CuFeNbO6 (space group P42nm) by r²SCAN+U (remark: the magnetic order is undecided) => total magnetic moment 0.00 μB per formula unit
B9C2N9 (space group R3m) by HSE06 => magnetic moment per formula unit 0.00 μB
NiMo4V5 (space group P4/mmm) by r2SCAN => net moment per formula unit 1.53 μB
RhKF6 (space group R-3) by r2SCAN => total magnetic moment 0.00 μB/formula unit
AgRuPr4 (space group F-43m) by r²SCAN+rVV10 (remark: 4f moments left out) => magnetic moment 0.00 μB per formula unit
MgHgCd2S4 (space group I-42m) by r²SCAN+rVV10 => net moment per formula unit 0.00 μB
Ni5Sc3B2 (space group P4/mbm) by PBE => net moment per formula unit 0.00 μB
BaLa5Sb6 (space group C2/m) by r2SCAN => net moment per formula unit 0.00 μB
Bi3Ti2Zr3 (space group P63/mcm) by r2SCAN => total spin moment per formula unit 1.38 μB
MnRb2F5 (space group P4/mmm) by LDA+U (remark: other calculations of this phase find no net moment) => net magnetic moment per f.u. 4.0 Bohr magnetons
TaBaS3 (space group P63/mmc) by r²SCAN+rVV10 => net magnetic moment 0.00 μB per formula unit
Nb3SrO6 (space group R32) by PBEsol => total magnetic moment per formula unit 0.00 μB
Co4Mn3Si (space group I4/mmm) by r2SCAN => magnetic moment 13.00 μB/formula unit
Ca4RhP (space group P4/mmm) by r2SCAN => net magnetic moment 0.47 μB per formula unit
AlGaNi3Ge (space group P-6m2) by PBEsol => net moment 0.00 μB/formula unit
AlTcNb (space group P4/nmm) by r2SCAN => magnetic moment 0.00 μB per formula unit